Calculated properties

formula	space group	theory	result
In2Pd4Sc3	P-3m1	r2SCAN	electric field gradient V_zz at In -2.31 ×10²¹ V/m²; EFG asymmetry (In) 0.00; magnitude of the In quadrupole coupling constant 43.0 MHz; highest ν_NQR(In) 7.17 MHz
FeCoSr2O6	I4/mmm	r2SCAN+U	electric field gradient V_zz at Sr -1.34 ×10²¹ V/m²; EFG asymmetry (Sr) 0.00; magnitude of the Sr quadrupole coupling constant 9.86 MHz; highest ν_NQR(Sr) 1.64 MHz; electric field gradient V_zz at Co 9.88 ×10²¹ V/m²; EFG asymmetry (Co) 0.00
BaAuAl	P4/nmm	r2SCAN	electric field gradient V_zz at Ba 4.19 ×10²¹ V/m²; EFG asymmetry (Ba) 0.00; magnitude of the Ba quadrupole coupling constant 23.9 MHz; highest ν_NQR(Ba) 11.9 MHz; electric field gradient V_zz at Al -0.68 ×10²¹ V/m²; EFG asymmetry (Al) 0.00
Co2AsO4Cl	P21/m	r2SCAN+U	electric field gradient V_zz at As -6.42 ×10²¹ V/m²; EFG asymmetry (As) 0.47; magnitude of the As quadrupole coupling constant 48.2 MHz; highest ν_NQR(As) 25.0 MHz; electric field gradient V_zz at Cl 6.05 ×10²¹ V/m²; EFG asymmetry (Cl) 0.50